{"formula": "EuTc5H4", "sg": "Cmmm", "xc": "r²SCAN", "magnetic moment [μB/atom]": 0.6}
{"formula": "BeCu", "sg": "#221", "xc": "r2SCAN+rVV10", "magnetic moment [μB/atom]": 0.0}